| crystal | symmetry | theory | result |
|---|---|---|---|
| BaPbNb$_2$O$_6$ | I4/mmm | DFT-r2SCAN | volume of the unit cell 271.4 Å³; number of atoms in the cell 20 |
| LuHf$_2$TaO$_8$ | P1 | DFT-r2SCAN | unit cell volume (Z = 1) 134.3 Å³; volume per atom 11.19 Å³ |